{"compound": "MnNi9In2", "space_group": "P4/mmm", "method": "DFT (r2SCAN)", "energy above the ground-state hull [meV atom⁻¹]": 57, "crystal binding energy relative to isolated atoms [eV per atom]": 4.24, "DOS at E_F [per eV per atom]": 0.64, "Sommerfeld parameter γ from the bare DOS at E_F [mJ/(mol K²)]": 18.2, "crystal density [g/cm3]": 9.26}
{"compound": "HfRh5Si", "space_group": "P4/mmm", "method": "DFT (r2SCAN)", "energy above the ground-state hull [meV atom⁻¹]": 63, "crystal binding energy relative to isolated atoms [eV per atom]": 6.16, "DOS at E_F [per eV per atom]": 0.64, "Sommerfeld parameter γ from the bare DOS at E_F [mJ/(mol K²)]": 10.57, "crystal density [g/cm3]": 11.54, "E_form (SOC) [eV per atom]": -0.702}